Simulation summary

r2SCAN+rVV10 gives a H-phase Ti2AlN(0001)/rhombohedral Ca2AsI(0001) stack a minimum interfacial distance of 2.66 Å and a potential step due to the interface dipole of 0.747 eV.
r2SCAN+rVV10 predicts that RbTlHfS3 (P21/m) has a principal EFG component V_zz at the Hf site of 5.23 ×10²¹ V/m², an asymmetry parameter of the electric field gradient at Hf of 0.85, an abs(C_Q) for Hf of 426 MHz and a frequency of the uppermost Hf NQR line of 84.2 MHz.
r2SCANh predicts that InS (R-3m) (+3% shear strain between [11-20] and [0001]) has a computed bandgap of 1.80 eV. When unstrained InS (orthorhombic, Pnnm) is measured, the band gap is 1.9 eV.
r2SCAN+rVV10 predicts that a rhombohedral MoB2(10-14)/tetragonal BaTiO3(210) stack (remark: this method failed a lab check: work of separation) has a work of separation (WoS) of 1.62 J m⁻².
r2SCAN+U+rVV10 gives Rb2MnBr4 (P21/m) a NN Mn–Br separation of 2.48 Å and a NN Rb–Br separation of 3.39 Å.
HSE06 with r2SCAN's spin-orbit shift predicts that monolayer SnS stacked on monolayer TiNBr (remark: unreliable, as it has next to no gap) has a computed bandgap of TiNBr of 1.60 eV and a computed bandgap of SnS of 2.13 eV.
LAK predicts that PbNiC2O6 (R-3m) has a m_h* (harmonic average over directions) of 3.318 m_e and a largest atomic spin magnetic moment of 1.759 Bohr magnetons.
r2SCAN+rVV10 predicts that rubidium cerium zinc selenide (RbCeZnSe3) (Cmcm) has a principal EFG component V_zz at the Rb site of -0.47 ×10²¹ V/m², an asymmetry parameter of the electric field gradient at Rb of 0.23, an abs(C_Q) for Rb of 1.51 MHz, a frequency of the uppermost Rb NQR line of 0.764 MHz, a principal EFG component V_zz at the Zn site of -4.34 ×10²¹ V/m² and an asymmetry parameter of the electric field gradient at Zn of 0.17.
optB88-vdW gives nickel tin nitride (Ni3SnN) (Pm-3m) ((111)-plane biaxial strain: -1.5%) (remark: without LO-TO splitting) a highest Γ-point phonon frequency of 490 1/cm.
HSE06 gives the complex formed by a B substitutional on Si and a B substitutional on Si in zinc-blende SiGe (ordered alloy) (remark: B_Si–B_Si(-2) can rearrange into a lower defect) a total magnetization for charge state q = -2 of 0 Bohr magnetons.
PBEsol gives magnesium cadmium mercury oxide (MgCd2Hg2O5) (C2/m) (remark: doubtful: the cell and its end members may not have kept one structure) a formation energy referenced to the I4/m phases of MgCd4O5 and MgHg4O5 of 2.542 meV per atom.
r2SCAN+rVV10 gives the CoAl(110)/TiC(001) (rock salt type) interface an interfacial cleavage energy of 2.79 J m⁻², an adhesion work (no more than twice the surface energy of the metal) of 2.79 J m⁻², a contact angle θ of 87.4 deg and an interfacial distance of 1.58 Å.
r2SCAN+rVV10 gives a Cu3Au-type NbIr3(110)/hexagonal CuScO2(11-20) stack (remark: this method failed a lab check: work of separation) a work of separation (WoS) of 2.24 J m⁻².
HSE06 predicts that half-Heusler TaCoSn (F-43m) has a softest optical mode frequency at q = 0 (negative if unstable) of 186.2 1/cm.
r2SCAN+rVV10 gives a tetragonal MgF2(100)/orthorhombic InI(010) stack a work of separation (WoS) of 0.18 J m⁻², a minimum interfacial distance of 2.93 Å and a potential step due to the interface dipole of -0.14 eV.
r2SCAN gives YTiRu2 intermetallic (P4/mmm) a per-atom electron population of the occupied Y(4d) states of 2.2, a band center ε_4d − E_F of occupied Y states of -2.03 eV, a per-atom electron population of the occupied Ti(3d) states of 2.7, a band center ε_3d − E_F of occupied Ti states of -2.15 eV, a per-atom electron population of the occupied Ru(4d) states of 7.4 and a band center ε_4d − E_F of occupied Ru states of -2.02 eV.